Formula & Symmetry & Theory & Calculated minimum direct band gap [eV] & Density [g/cm³] & Energy relative to competing phases [meV atom⁻¹] \\
\hline
ZnGe$_{4}$(NH$_{3}$)$_{2}$S$_{9}$ & I2$_{1}$2$_{1}$2$_{1}$, No. 24 & HSE & 3.71 & 1.10 & 2 \\